- KMgNpCl6 [P-31c]: r2SCAN+U band centre from the valence band top (filled shells, Cl 3p) -3.07 eV
- MgGaAlTe3Se [P1]: r2SCAN and r2SCAN+rVV10 (remark: signs depend on the cell's orientation) Pockels coefficient (r42) -0.47 pm/V, Pockels coefficient (r32) -0.33 pm/V, Pockels coefficient (r61) 0.32 pm/V, Pockels coefficient (r62) -0.27 pm/V, Pockels coefficient (r21) -0.23 pm/V, Pockels coefficient (r33) 0.03 pm/V